First-principles data

Au₂AgMg (I4̄m2, no. 119)
functional: r²SCAN
average interband contribution to Im(ε) in the 800–2500 nm range: 19

Ti₃Mn₂O₈ (C2/m, no. 12)
functional: r2SCAN+U
spacing between the uppermost valence band and the next one of like spin: 0.28 eV